Calculated properties

Task: estimate the r2SCAN + spin-orbit coupling result for CdHg2Te3 (No. 9) (remark: The undoped crystal's own electrons and holes change the coefficient by 10 μV/K or more up to 10¹⁹ per cm³ at 300 K, up to 10¹⁹ at 600 K and up to 10²⁰ at 900 K, and the second set's often at heavier doping and lower temperature too. Those values, of which some even have their sign reversed, hang on the gap, and on giving electrons and holes the same relaxation time. r2SCAN can close a real gap. HSE06 gives these bands a gap of 0.18 eV).
Answer: undoped carriers of each sign (300 K) 7.2e+17 per cm³, undoped carriers of each sign (600 K) 2.8e+18 per cm³ and undoped carriers of each sign (900 K) 6.7e+18 per cm³

Task: estimate the r2SCAN shifted to the HSE06 gap result for BiF3 (P-3c1).
Answer: onset of direct absorption at 1 per μm 6.91 eV, calculated onset above band gap 0.06 eV, onset of direct absorption at 10 per μm 6.94 eV, direct absorption at 589 nm 0.00 per μm and efficiency of an ideal solar cell 0.5 μm thick by direct absorption 0.0 %

Q: What does HSE06 give for an interstitial Ca atom (Ca_i) in a-Si2N2O (site-to-site average) (remark: this method missed its lab check in oxides; a learned potential made the glass; only 2 of 6 sites gave a value)?
A: The vertical level above valence band (charge +2 to +1) is 3.74 eV and the vertical level below conduction band (charge +2 to +1) is 0.93 eV.

Experiment gives the interface of SrZrO3 with SrTiO3 a valence band offset of 0.5 eV (SrTiO3's edge is the higher).
Q: What does r2SCAN+rVV10 with HSE06 band edges give for orthorhombic SrZrO3(101)/SrTiO3(100), lattice match 2?
A: The valence offset (film less substrate) is -0.447 eV and the conduction offset (film less substrate) is 1.52 eV.

Task: estimate the r²SCAN result for Fe2Sn3 (P-4c2).
Answer: states at Fermi level with spin-orbit coupling 0.09 per eV per atom

Q: What does r2SCAN+rVV10 give for ordered Ge0.125Si0.875 (No. 121)?
A: The volume is 20 Å³/atom.

Q: What does r2SCAN+U give for BiMn6O12P (No. 216)?
A: The unscreened plasma energy of free electrons is 1.41 eV, the sunlight absorbed by an opaque piece is 82 %, the daylight through a 10 nm film is 77 % and the mean interband ε2 from 800 to 2500 nm is 2.5.

Task: estimate the r²SCAN result for Au7P10I (P-31m) (at 300 K).
Answer: lattice thermal conductivity (a) 2.6 W/(m K), lattice thermal conductivity (b) 2.6 W/(m K) and lattice thermal conductivity (c) 4.3 W/(m K)

Q: What does r²SCAN give for Al2HgO4 (No. 82)?
A: The nearest neighbours (Al–O) is 1.75 Å and the nearest neighbours (Hg–O) is 2.28 Å.

Q: What does r²SCAN give for TaRhGaO6 (No. 102)?
A: The elastic constant (C11) is 295 GPa, the elastic constant (C12) is 215 GPa, the elastic constant (C13) is 177 GPa, the elastic constant (C33) is 427 GPa, the elastic constant (C44) is 71.2 GPa and the elastic constant (C66) is 214 GPa.

Q: What does r²SCAN give for a dilute Ir solute in PtNiSi2 (No. 11) (remark: it replaces Ni; with a chemical potential of -0.9 eV for the replaced atom)?
A: The heat of solution from its element is -1.65 eV.

Task: estimate the r²SCAN result for the IrMnCaGe2(103) surface (No. 119) (outermost layer Ir, subsurface Ge and, on the other side, outermost layer Mn, subsurface Ge).
Answer: mean surface energy 1.11 J/m² and mean tensile surface stress averaged over directions 0.0 N/m